DFT results

According to r2SCAN+rVV10 shifted to the HSE06 gap, C$_{12}$H$_{15}$Br$_3$ (P$\bar{1}$, No. 2) has a refractive index at 589 nm (at 19° from a) of 1.75, a refractive index at 589 nm (at 42° from c) of 1.94 and a refractive index at 589 nm (at 25° from b) of 1.95.

According to r2SCAN shifted to the HSE06 gap, NaCuPd2F8 (P-1) has a refractive index at 589 nm (at 45° from b) of 1.40, a refractive index at 589 nm (at 31° from c) of 1.66 and a refractive index at 589 nm (at 40° from a) of 2.29.